BaPu2F8 (P-1) / r2SCAN+U / volume of the conventional unit cell (11 atoms): 161.9 Å³ / volume per atom: 14.72 Å³
tetragonal potassium lead bismuth oxide KPb3BiO5 (P4/nmm, #129) / r2SCAN+rVV10 / volume of the conventional unit cell: 390.4 Å³ / number of atoms in the cell: 20
tetragonal intermetallic Ti2NbPd9 (P4/mmm, #123) / r2SCAN / volume of the conventional unit cell (12 atoms): 179.6 Å³ / volume per atom: 14.97 Å³
SiC (P3m1) / PET-OMat-S (machine-learned potential) / volume of the conventional unit cell (Z = 5): 104.9 Å³
tetragonal lanthanum ruthenium aluminum oxide La2RuAlO6 (P4/mmm, #123) / PBE / volume of the conventional unit cell: 117.9 Å³ / number of formula units Z: 1 / volume per atom: 11.79 Å³
tetragonal Na2TlPO4 (I-42m, #121) / r2SCAN / volume of the conventional unit cell (16 atoms): 231.5 Å³
Ga4PAs3 (Amm2) / PBE / volume of the conventional unit cell: 367.6 Å³ / number of atoms in the cell: 16
cubic intermetallic WTaFe2 (Fm-3m, #225) / r2SCAN / volume of the conventional unit cell: 223.7 Å³ / number of formula units Z: 4
tetragonal PbO / vdW-DF2 / volume of the conventional unit cell: 96.61 Å³ / number of formula units Z: 2
orthorhombic calcium lanthanum silicide CaLaSi2 (Cmcm, #63) / r2SCAN+D3(BJ) / volume of the conventional unit cell (Z = 4): 389.5 Å³
LiLuNiSn (F-43m) / HSE06 / volume of the conventional unit cell: 266.8 Å³ / number of formula units Z: 4
WZ AlAs / SCAN / volume of the conventional unit cell (Z = 2): 91.19 Å³